At the r2SCAN+U level, NiTiF₆ [R3̄] shows a theoretical minimum direct band gap of 4.13 eV.
According to r2SCAN, CaAg₂GeS₄ [I222] (remark: signs depend on the cell's orientation) has a r63 (ionic) of 2.33 pm/V, a r41 (ionic) of 1.89 pm/V and a r52 (ionic) of 1.05 pm/V.
At the HSE06 level, BeNiGe2O6 [C2/c] shows a largest sphere-integrated Ni moment magnitude of 1.72 Bohr magnetons.
At the r2SCAN level, Ni₂ZnSi (331) [Fm3̄m] (ISPIN = 1) shows an E_surf of 1.56 J m-2.
According to r2SCAN, Ba₂Pt₄In₃Ge [P4̄m2] has a g(E_F) of 0.48 per eV per atom.
According to PET-OMAD-S (machine-learned potential), SrIn₂H₂ [P3̄m1] has an elastic stiffness coefficient c44 of 25.42 GPa, a ν (Hill average) of 0.248, a polycrystalline longitudinal elastic wave velocity v_l of 3.518 km s⁻¹, a shear sound speed (polycrystalline) of 2.037 km s⁻¹ and a θ_D from the mean sound velocity of 253.7 K.
At the r2SCAN level, Ga₃AlP₃Sb [R3m] (using the Ga₃AlAs₃Sb cell parameters) (remark: doubtful: the gap is so narrow that the bands may be crossed or inverted) shows a theoretical lowest direct bandgap of 0.145 eV.
At the r2SCAN+rVV10 level, ZnBeGe₂N₄ [I4̄] shows a formation energy from the elements of -0.57 eV atom⁻¹.